First-principles data

| Compound | Symmetry | Functional | Result |
|---|---|---|---|
| InAl2GaO6 | R3 | PBE | conventional cell volume (hexagonal axes, 30 atoms) 299.9 Å³ |
| wurtzite magnesium oxide | P6_3mc | r2SCAN | conventional cell volume 47.16 Å³; number of atoms in the cell 4; volume per atom 11.79 Å³ |
| BaRhIn4 | Pmma | r2SCAN | conventional cell volume (12 atoms) 307.3 Å³; volume per atom 25.61 Å³ |
| Mg2Ag3Hg | P-3m1 | PBEsol | conventional cell volume 107.0 Å³; number of formula units Z 1; volume per atom 17.84 Å³ |
| SrZn3Cu2 | P6/mmm | PET-OMAD-S (machine-learned potential) | conventional cell volume (Z = 1) 100.0 Å³ |
| thiospinel copper cobalt sulfide | - | PBE | conventional cell volume (56 atoms) 851.8 Å³ |
| cesium triborate (CsB3O5) | P2_12_12_1 | LDA | conventional cell volume 458.6 Å³; number of atoms in the cell 36 |
| HfZr3N4 | Pm-3m | r2SCAN | conventional cell volume 95.49 Å³; number of formula units Z 1 |
| TaCo2Al2 | Fmmm | PBEsol | conventional cell volume 264.7 Å³; number of atoms in the cell 20 |
| GeScInTe4 | Cccm | PET-MAD-S 1.6 (machine-learned potential) | conventional cell volume 846.7 Å³; number of formula units Z 4 |
| C14H12O8S4 | P-1 | PET-OMat-S+D3(BJ) (machine-learned potential) | conventional cell volume (Z = 1) 425.1 Å³ |
| Y3Ru2Pb | P4/mmm | PET-OMat-S (machine-learned potential) | conventional cell volume (6 atoms) 137.0 Å³; volume per atom 22.84 Å³ |